Calculated properties

Sr(PF6)2 (strontium hexafluorophosphate) in #115 by r2SCAN+rVV10 → calculated band-gap energy 8.64 eV
NbMo2CN2 in P-6m2 by DFT (PBEsol) → lowest zone-centre optic mode frequency (negative when imaginary) 173.9 1/cm, ab-plane electron-phonon resistivity at room temperature 13.46 μΩ cm, phonon-limited resistivity along the c axis at room temperature 15.92 μΩ cm, λep 0.262, mean free path of electrons at room temperature 11.31 nm
K2NiPdF6 in Fm-3m by DFT (PBE) → calculated minimum vertical gap between the valence and conduction bands 1.08 eV
GaAs–40% AlAs solid solution with 10^19 cm⁻³ Zn doping, grown at 650 °C (anion share 0.3) by VASP (PBEsol) → log10 of the p-type carrier density in 1/cm³ 19.00, supersaturation of the dopant -0.266 eV